DFT results

crystal	functional	work of separation [J/m²]	shortest distance across [Å]	interface dipole [eV]
sodalite-type Ca4Al6O13(100) with a cubic RbH(100) overlayer	r2SCAN+rVV10	0.912	1.69	0.157